Ni6GeAs [P4/mmm] by r2SCAN => width of hyperbolic range 0.00 eV, mean interband ε2 from 800 to 2500 nm 44
WAlGe [I4mm] by r2SCAN => width of hyperbolic range 0.08 eV, mean interband ε2 from 800 to 2500 nm 19
Li7Ba2 intermetallic [R-3m] by r2SCAN => width of hyperbolic range 0.00 eV, mean interband ε2 from 800 to 2500 nm 31
ScCu4Si2 (scandium copper silicide) [R-3m] by r2SCAN => width of hyperbolic range 0.00 eV, mean interband ε2 from 800 to 2500 nm 33
SrAu4Sn [C2/m] by r2SCAN => width of hyperbolic range 0.00 eV, mean interband ε2 from 800 to 2500 nm 48
Hf2Zr3Rh intermetallic [Cmmm] by r2SCAN => width of hyperbolic range 0.00 eV, mean interband ε2 from 800 to 2500 nm 49
AgGa2Al9 intermetallic [P4/mmm] by r2SCAN => width of hyperbolic range 0.00 eV, mean interband ε2 from 800 to 2500 nm 84
Sr2Pt4Al3Sn intermetallic [P-4m2] by r2SCAN => width of hyperbolic range 0.00 eV, mean interband ε2 from 800 to 2500 nm 37